{"formula": "tetragonal Mg4GeS5", "sg": "I4", "xc": "r2SCAN", "volume of the unit cell [Å³]": 364.5, "number of formula units Z": 2}
{"formula": "half-Heusler MgPdSb", "xc": "PBE", "volume of the unit cell (12 atoms) [Å³]": 256.3, "volume per atom [Å³]": 21.36}
{"formula": "monoclinic NaAsSe2", "sg": "Cc", "xc": "r2SCAN+rVV10", "volume of the unit cell (Z = 4) [Å³]": 412.0}
{"formula": "rhombohedral InBGaAl2P5", "sg": "R3m", "xc": "GFN1-xTB (tight binding)", "volume of the unit cell (hexagonal axes) [Å³]": 620.1, "number of atoms in the cell": 30}
{"formula": "tetragonal BaNb4O6", "sg": "P4/mmm", "xc": "PBEsol", "volume of the unit cell (11 atoms) [Å³]": 141.8}
{"formula": "Cs2Y2S3O", "sg": "Pm", "xc": "PBE", "volume of the unit cell [Å³]": 220.0, "number of atoms in the cell": 8}
{"formula": "trigonal Li2HfN2", "sg": "P-3m1", "xc": "SevenNet-l3i5+D3(BJ) (machine-learned potential)", "volume of the unit cell [Å³]": 48.25, "number of atoms in the cell": 5}
{"formula": "tetragonal CrAg3", "sg": "I4/mmm", "xc": "r2SCAN", "volume of the unit cell (8 atoms) [Å³]": 136.2}
{"formula": "rhombohedral Li2SbPO6", "sg": "R-3", "xc": "r2SCAN+rVV10", "volume of the unit cell (hexagonal axes, 30 atoms) [Å³]": 259.4, "volume per atom [Å³]": 8.647}
{"formula": "SrAu5", "sg": "P6/mmm", "xc": "HSE06", "volume of the unit cell (Z = 1) [Å³]": 128.9, "volume per atom [Å³]": 21.49}
{"formula": "monoclinic Hf2TiIrO8", "sg": "C2/m", "xc": "PET-OMat-S (machine-learned potential)", "volume of the unit cell [Å³]": 284.9, "number of atoms in the cell": 24, "volume per atom [Å³]": 11.87}
{"formula": "orthorhombic CrV2O5", "sg": "Cmcm", "xc": "r2SCAN", "volume of the unit cell (32 atoms) [Å³]": 350.1}
{"formula": "rhombohedral Sr3HgHf2Zr2O12", "sg": "R-3", "xc": "r2SCAN", "volume of the unit cell (hexagonal axes, Z = 6) [Å³]": 1634}
{"formula": "tetragonal RhCu5", "sg": "P4/mmm", "xc": "PBEsol", "volume of the unit cell [Å³]": 70.64, "number of formula units Z": 1}
{"formula": "tetragonal SrSnO3", "sg": "I4/mcm", "xc": "PBEsol", "volume of the unit cell [Å³]": 265.3, "number of atoms in the cell": 20, "volume per atom [Å³]": 13.27}
{"formula": "tetragonal CaCu6As2", "sg": "P4/mmm", "xc": "PBEsol", "volume of the unit cell [Å³]": 133.3, "number of atoms in the cell": 9}